Simulation summary

According to r2SCAN shifted to the HSE06 gap, LiO6Sc2Ta in R3, #146 has a refractive index at 589 nm (across c) of 2.04 and a refractive index at 589 nm (along c) of 1.98.

At the DFT-r2SCAN level, Ag2BiZn in P4/mmm, #123 shows a bulk modulus of 75 GPa.

According to DFT-r2SCAN, ordered Sr0.8Ca0.2Au in P4/mmm, #123 has a bulk modulus of 46 GPa.

According to r2SCAN+rVV10 shifted to the HSE06 gap, AsI6Li2Na in R3, #146 has a refractive index at 589 nm (across c) of 2.68 and a refractive index at 589 nm (along c) of 2.66.